We ran HSEsol on the (001) surface of K2MgH4 [I4/mmm] (13.4 Å film) and found that its theoretical smallest direct gap is 3.565 eV.

We ran hybrid DFT (HSE06) on CdZn2Se3 [P3m1] (at 4.5 GPa) and found that its theoretical smallest direct gap is 1.984 eV.